Computed values

According to DFT-HSE06, KMgUCl6 [P-31c] has a largest sphere-integrated U moment magnitude of 2.72 Bohr magnetons.

At the DFT-HSE06 level, Rh4Pd3LaO12 [Im-3] shows a largest sphere-integrated Rh moment magnitude of 0.34 Bohr magnetons.